| compound | space group | theory | unscreened plasma frequency ω$_p$ from the r²SCAN functional [eV] |
|---|---|---|---|
| rock-salt YSb | Fm-3m | the bands' velocities (r2SCAN, with PBEsol's spin-orbit correction) | 2.05 |
| Pd$_6$ZnBi | P4/mmm | the bands' velocities (r2SCAN, with PBEsol's spin-orbit correction) | 3.48 |